{"formula": "monoclinic Cs5HF4", "sg": "C2/m, no. 12", "xc": "GGA-PBEsol", "remark": "doubtful", "electron effective mass m* [mₑ]": 0.67}
{"formula": "CuAg3Zn2Si2S8", "sg": "C2", "xc": "GGA-PBEsol", "electron effective mass m* [mₑ]": 0.19}
{"formula": "B4P2AsSb", "sg": "Pmm2", "xc": "AM05", "electron effective mass m* [mₑ]": 0.30}
{"formula": "orthorhombic GaTaO4", "sg": "Pnc2, no. 30", "xc": "r²SCAN", "electron effective mass m* [mₑ]": 1.40}